First-principles data

Crystal & Space group & System & Theory & Remark & Result \\
\hline
ordered Mg₀.₈Cd₀.₂S & No. 119 & Cd-on-S antisite, crystallographic site 4f, (x, y, z) = (0, 0.5, 0.05) & r2SCAN with HSE06 band edges & - & unpaired electrons (charge +3) 1; unpaired electrons (charge +2) 0.00; unpaired electrons (charge +1) 1; unpaired electrons (charge 0) 0.00; unpaired electrons (charge -1) 1 \\
Hf₃GeO₈ & No. 215 & Cr substituting for Hf & r2SCAN with HSE06 band edges & - & unpaired electrons (charge +2) 0.00; unpaired electrons (charge +1) 1; unpaired electrons (charge 0) 2; unpaired electrons (charge -1) 3; unpaired electrons (charge -2) 4; unpaired electrons (charge -4) 4 \\
Ba2Sn3O8 & C2/m & K on Ba's site & r2SCAN with HSE06 band edges & - & unpaired electrons (charge +1) 0.00; unpaired electrons (charge 0) 1; unpaired electrons (charge -1) 0.00 \\
sphene (CaTiSiO₅) & No. 15 & Si vacancy defect & r2SCAN with HSE06 band edges & further charges may be stable & unpaired electrons (charge +4) 2; unpaired electrons (charge +2) 0.00; unpaired electrons (charge +1) 1; unpaired electrons (charge -2) 0.00; unpaired electrons (charge -4) 0.00 \\
CdGaON & No. 29 & C substituting for O & r2SCAN with HSE06 band edges & further charges may be stable & unpaired electrons (charge +4) 0.00; unpaired electrons (charge +2) 0.00; unpaired electrons (charge -1) 1 \\
Y6MoO12 & R-3 & N on O's site, site 18f at 0.04 0.18 0.89 & r2SCAN with HSE06 band edges & - & unpaired electrons (charge +3) 2; unpaired electrons (charge +2) 1; unpaired electrons (charge +1) 0.00; unpaired electrons (charge -1) 0.00 \\
As2SO6 & P21212 & interstitial As & r2SCAN+rVV10 with HSE06 band edges & further charges may be stable & unpaired electrons (charge -3) 0.00 \\
SrC₂O₂N₂ & No. 161 & La substituting for Sr & r2SCAN with HSE06 band edges & further charges may be stable & unpaired electrons (charge +1) 0.00; unpaired electrons (charge 0) 1 \\
BaCu₂GeS₄ & No. 152 & Sb substituting for Ge & r2SCAN with HSE06 band edges & - & unpaired electrons (charge +1) 0.00; unpaired electrons (charge 0) 1; unpaired electrons (charge -1) 0.00 \\
CuPt₂S₄ & No. 10 & Cl substituting for S, lattice site 2m, reduced coordinates (0.25, 0, 0.76) & r2SCAN with HSE06 band edges & - & unpaired electrons (charge +1) 0.00; unpaired electrons (charge 0) 1 \\
hexagonal BaTiO₃ & No. 194 & F substituting for O, 6h position, fractional coordinates 0.52, 0.04, 0.25 & r2SCAN with HSE06 band edges & further charges may be stable; The perfect crystal gains by a distortion that a defect or a carrier set off in another calculation, so it is probably unstable at 0 K, and these numbers are for the undistorted form; Its formation energy is below zero at every Fermi level, so either the crystal takes up this defect in bulk, or a competing phase that would limit it isn't listed & unpaired electrons (charge +1) 0.00; unpaired electrons (charge 0) 1 \\
chernovite (YAsO₄) & - & O vacancy defect & r2SCAN with HSE06 band edges & further charges may be stable & unpaired electrons (charge +2) 0.00; unpaired electrons (charge +1) 1; unpaired electrons (charge 0) 0.00 \\